## Zn₂BeO₃ [Imm2, no. 44], Zn_{Be} defect, in the growth regime where the defect forms most readily
r2SCAN with HSE06 band edges results
formation energy with Fermi level in mid gap: -0.01 eV

## Y2Ru2Al [Cmce]
r2SCAN results
states at the Fermi level: 0.64 per eV per atom

## Sn4Ta4TeSe3 [I4mm], +2% biaxial strain in the (001) plane
rVV10 results
computed band gap: 0.00 eV

## W₃Rh₃Pt₂ [Pmmm, no. 47]
r2SCAN results
plasma frequency: 3.94 eV
rms Fermi velocity: 3.88 ×10⁵ m/s
resistivity times mean free path: 14.0 ×10⁻¹⁶ Ω m²
lowest plasma frequency: 3.38 eV
highest plasma frequency: 4.28 eV
resistivity times mean free path along best axis: 11.9 ×10⁻¹⁶ Ω m²

## In₃NpBr₇ [Cm, no. 8]
r2SCAN+rVV10 results
effective density of valence states at 300 K: 1.1e+19 per cm³
distance to the next valence band of its spin: 0.35 eV
distance to the valence top of the other spin: 0.10 eV

## antifluorite magnesium germanide, Co_{Mg} defect, in the growth regime where the defect forms most readily
r2SCAN with HSE06 band edges results
formation energy with Fermi level at valence band top (charge +2): 2.46 eV
formation energy with Fermi level at valence band top (charge +1): 1.80 eV
formation energy with Fermi level at valence band top (charge 0): 1.50 eV
formation energy with Fermi level at valence band top (charge -1): 1.73 eV
formation energy with Fermi level at valence band top (charge -2): 2.88 eV

## Ba₅Ca, (101̄0)-cut slab, approximately 13 Å in thickness, {11-20}-oriented with respect to the parent hexagonal axes
r2SCAN results
computed band gap: 0.00 eV

## TaAu₅ [C2/m, no. 12], -1.5% (001) biaxial strain
LDA results
volume: 16.7 Å³/atom

## monoclinic MoO2 [P21/c]
PBE results
lattice constant a: 5.586 Å
lattice constant b: 4.897 Å
lattice constant c: 5.671 Å
cell angle β: 120.21 degrees
lab value: a = 4.86, c = 2.79 Å (distorted rutile, rutile-type subcell of distorted form, on the paper's own axes)

## Ca₅V₃O₁₃ [P6₃/m, no. 176]
r2SCAN results
density: 3.21 g/cm³
energy above competing phases: 9 meV/atom
cohesive energy: 5.94 eV/atom

## scheelite-type zirconium germanate (112) surface
r2SCAN results
surface semilocal ionisation energy: 8.42 eV
surface semilocal electron affinity: 3.83 eV

## MoAl₅ [R32, no. 155]
EAM (force field) results
remark: doubtful: it relaxed to a cell whose proportions differ from the given one's by over 8%
lowest optical phonon at the zone centre (negative if imaginary): 71.56 cm⁻¹

## YbCu₄Al₈ [I4/mmm, no. 139]
r2SCAN results
mean phonon frequency (Yb): 101 cm-1
mean phonon frequency (Cu): 154 cm-1
mean phonon frequency (Al): 264 cm-1

## BaTaV₂O₈ [P1, no. 1]
r2SCAN+U results
elastic constant (C11): 106 GPa
elastic constant (C12): 61.9 GPa
elastic constant (C13): 27.3 GPa
elastic constant (C22): 119 GPa
elastic constant (C23): 33.1 GPa
elastic constant (C33): 92.5 GPa

## amorphous Ca₂Sm₂O₅/GaN stack
r2SCAN results
remark: a learned potential made the glass
insulator density: 5.015 g/cm³
insulator's optical permittivity: 3.541

## Bi3ScO7 [C2221], holes
HSE06 with spin–orbit coupling results
highest power factor over relaxation time (with a coefficient of at least 100 microvolt per K, 300 K): 5.2 ×10¹⁰ W/(m K² s)